Computed values

AM05 predicts that Ge$_{2}$O$_{7}$Sb$_{2}$ (space group C2/m, No. 12) (at 12 GPa) has an average ε$_{∞}$ of 5.475 and a static refractive index n(0) averaged over directions of 2.340.
GGA-PBEsol predicts that O$_{2}$SnSr (space group Pmmn, No. 59) (remark: doubtful) has an average ε$_{∞}$ of 5.823 and a static refractive index n(0) averaged over directions of 2.413.
SG4 gives BrFOSn$_{2}$ (space group Cmme, No. 67) an average ε$_{∞}$ of 6.195 and a static refractive index n(0) averaged over directions of 2.489.
r2SCAN+D3(BJ)-ATM predicts that AlLa$_{2}$LuO$_{6}$ (space group P2$_{1}$/c, No. 14) has an average ε$_{∞}$ of 4.405 and a static refractive index n(0) averaged over directions of 2.099.
r²SCAN gives As$_{2}$KTa (space group I-42d, No. 122) (remark: doubtful) an average ε$_{∞}$ of 11.64 and a static refractive index n(0) averaged over directions of 3.412.
r²SCAN gives BaCa3S4 (space group Cmmm) an average ε$_{∞}$ of 4.588 and a static refractive index n(0) averaged over directions of 2.142.
r²SCAN gives Br$_{4}$Cl$_{2}$InLi$_{2}$Rb (space group P-1, No. 2) an average ε$_{∞}$ of 2.735 and a static refractive index n(0) averaged over directions of 1.654.
GGA-PBEsol predicts that Al$_{3}$As$_{3}$InP (space group Pmm2, No. 25) (-3% uniaxial strain along [010], other dimensions held) (remark: doubtful) has an average ε$_{∞}$ of 9.967 and a static refractive index n(0) averaged over directions of 3.157.
GGA-PBEsol predicts that CTAS (Al$_{3}$Ca$_{3}$O$_{14}$Si$_{2}$Ta) has an average ε$_{∞}$ of 3.333, a static refractive index n(0) averaged over directions of 1.826 and a linear birefringence (e-ray index minus o-ray index) of 0.050.
LDA predicts that Rb2LiAlF6 (space group Fm-3m, No. 225) has an average ε$_{∞}$ of 2.214, a static refractive index n(0) averaged over directions of 1.488 and a linear birefringence (e-ray index minus o-ray index) of 0.000.
GGA-PBEsol gives Be$_{3}$Te$_{4}$Zn (space group P-43m, No. 215) an average ε$_{∞}$ of 7.904, a static refractive index n(0) averaged over directions of 2.811 and a linear birefringence (e-ray index minus o-ray index) of 0.000.